First-principles data

Na₄HgP₂ (R3̄m, rhombohedral) was studied in GGA-PBE, where its M_tot per f.u. equals 0.00 Bohr magnetons.

ScZrCoCu (F4̄3m, cubic) was studied in r²SCAN, where its net magnetic moment equals 0.45 μB per formula unit.

Within r²SCAN, Ba3SiO (R-3) (remark: the magnetic order is undecided) is found to have a magnetic moment of 0.00 μB/formula unit.

Within r²SCAN, ScIn(BO₃)₂ (R3̄, rhombohedral) is found to have a total magnetic moment of 0.00 μB/formula unit.

MnFe₃PtNi (Pmm2, orthorhombic) was studied in TM (remark: doubtful; another spin order may be lower), where its magnetic moment equals 5.9 μB/formula unit.

MgMn4O8 (Cm) was studied in r2SCAN+U, where its net moment equals 14.00 μB/formula unit.

Within r2SCAN+rVV10, Mo(OH)₃ (P1̄, triclinic) is found to have a net moment of 0.00 μB/formula unit.

PbTiO4 (P2/c) was studied in r2SCAN+rVV10, where its net magnetic moment equals 0.00 μB per formula unit.